DFT results

ordered In₀.₂Al₀.₈As (space group P2₁); r2SCAN+rVV10; calculated VBM–CBM gap 1.90 eV
Ru3Ge (space group P21); r2SCAN; calculated VBM–CBM gap 0.00 eV
In₂Sr₉As₆Te₃ (space group Aem2); HSE06; calculated VBM–CBM gap 1.49 eV
SnUCl₆ (space group P-31c); HSE06; calculated VBM–CBM gap 2.61 eV
Zn₂Ti₄O (space group Fd-3m); r2SCAN; calculated VBM–CBM gap 0.00 eV
ScO₄I (space group Pnma); r2SCAN+D4; calculated VBM–CBM gap 2.30 eV
Cs3CoO3 (space group Cmcm); r2SCAN+U+rVV10; calculated VBM–CBM gap 2.29 eV
SnIn₂PbO₆ (space group R-3), P = 3 GPa; HSE06; calculated VBM–CBM gap 3.05 eV